formula	symmetry	system	method	result
ZrTiSnS6	#156	[11-20] axis strained by +2%, remaining dimensions unchanged	rVV10	lowest optical phonon at the zone centre (negative if imaginary) -93.54 cm⁻¹
Li5InO4	P2/m	-	GGA-PBEsol	lowest optical phonon at the zone centre (negative if imaginary) 153.3 cm⁻¹; mean electronic relative permittivity 3.523; long-wavelength refractive index (mean over directions) 1.877